Calculated properties

Calculations on Zr2BiS in R3m, rhombohedral with DFT-r2SCAN yield a V_zz(Bi) of -14.0 ×10²¹ V/m², a bismuth electric field gradient (EFG) asymmetry parameter of 0.00, a Bi NQCC (absolute value) of 143 MHz, a highest pure quadrupole resonance frequency of bismuth of 23.8 MHz, a V_zz(S) of -1.60 ×10²¹ V/m² and a sulfur electric field gradient (EFG) asymmetry parameter of 0.00.